crystal & symmetry & system & method & Sommerfeld constant [mJ/(mol K²)] \\
\hline
cubic Co3In & Pm-3m & - & PBEsol+DMFT & 105.68 \\
monoclinic Hf2Zr2FeNiAs2 & Pm & - & PBEsol+DMFT & 15.416 \\
V2S3Se & Pm & on the lattice of Mo2S3Se & PBEsol+DMFT & 25.350 \\
hexagonal RhSn & P63/mmc & (10-10)-oriented surface, 10.1 Å film & PBEsol+DMFT & 1.656 \\
GeV2C2Sn & P3m1 & - & PBEsol+DMFT & 43.722 \\
orthorhombic NbV2Ge & Ama2 & - & PBEsol+DMFT & 18.988 \\
monoclinic Co4PtNi3 & C2/m & -2.25% biaxial strain in the (100) plane & PBEsol+DMFT & 123.68 \\
Ir2Co4PtGeSi4 & I4mm & - & PBEsol+DMFT & 36.80 \\